DFT results

HSE06 gives monoclinic Ta₂Nb₃Te₄ (#8) (remark: doubtful: the cell and its end members may not have kept one structure) an E_mix (ref. Nb₅Te₄ and Ta₅Te₄, both I4/m) of 9.406 meV per atom.